formula  symmetry  method  V/N [Å³/atom]
Sc3RhNi2Sn3  P-62m  DFT (r2SCAN)  18